Calculated properties

With r2SCAN+rVV10 shifted to the HSE06 gap, we obtain for KHg₂SeBr₈ (space group P1̄, triclinic) a calculated optical absorption onset relative to E_g of 0.15 eV, an optical absorption edge at 10 μm⁻¹ (direct transitions only) of 1.42 eV, an α_direct at λ = 589 nm of 4.0 per μm and an ideal solar cell efficiency η (thickness L = 0.5 μm, direct absorption) of 21.4 %. With r2SCAN shifted to the HSE06 gap, we obtain for NaBaPtH₃ (space group P6₃/mmc, hexagonal) a calculated optical absorption onset relative to E_g of 0.75 eV, an optical absorption edge at 10 μm⁻¹ (direct transitions only) of 2.71 eV, an α_direct at λ = 589 nm of 0.00 per μm and an ideal solar cell efficiency η (thickness L = 0.5 μm, direct absorption) of 7.5 %. Calculations on HgI₃ (space group C2, monoclinic) with r2SCAN shifted to the HSE06 gap + spin-orbit coupling yield a calculated optical absorption onset relative to E_g of 0.07 eV, an optical absorption edge at 10 μm⁻¹ (direct transitions only) of 2.48 eV, an α_direct at λ = 589 nm of 0.00 per μm and an ideal solar cell efficiency η (thickness L = 0.5 μm, direct absorption) of 16.7 %. Calculations on Tl₂YBiS₄ (space group P2/m, monoclinic) with r2SCAN+rVV10 shifted to the HSE06 gap yield a calculated optical absorption onset relative to E_g of 0.60 eV, an optical absorption edge at 10 μm⁻¹ (direct transitions only) of 2.64 eV, an α_direct at λ = 589 nm of 2.9 per μm and an ideal solar cell efficiency η (thickness L = 0.5 μm, direct absorption) of 16.2 %. With r2SCAN+U shifted to the HSE06 gap, we obtain for Sr3LaMn2W2O12 (space group P21) a calculated optical absorption onset relative to E_g of 1.50 eV, an optical absorption edge at 10 μm⁻¹ (direct transitions only) of 4.01 eV, an α_direct at λ = 589 nm of 1.3 per μm and an ideal solar cell efficiency η (thickness L = 0.5 μm, direct absorption) of 5.8 %. With r2SCAN+rVV10 shifted to the HSE06 gap, we obtain for CsTiP₂S₈ (space group Cc, monoclinic) a calculated optical absorption onset relative to E_g of 0.02 eV, an optical absorption edge at 10 μm⁻¹ (direct transitions only) of 2.74 eV, an α_direct at λ = 589 nm of 0.00 per μm and an ideal solar cell efficiency η (thickness L = 0.5 μm, direct absorption) of 13.4 %. With r2SCAN shifted to the HSE06 gap, we obtain for K₃MnRh₃S₈ (space group R3̄m, rhombohedral) a calculated optical absorption onset relative to E_g of 0.16 eV, an optical absorption edge at 10 μm⁻¹ (direct transitions only) of 1.77 eV, an α_direct at λ = 589 nm of 11 per μm and an ideal solar cell efficiency η (thickness L = 0.5 μm, direct absorption) of 28.9 %. With r2SCAN+U shifted to the HSE06 gap, we obtain for Mn₁₃Cr₃O₃₂ (space group C2/m, monoclinic) a calculated optical absorption onset relative to E_g of 0.22 eV, an α_direct at λ = 589 nm of 0.00 per μm and an ideal solar cell efficiency η (thickness L = 0.5 μm, direct absorption) of 14.6 %.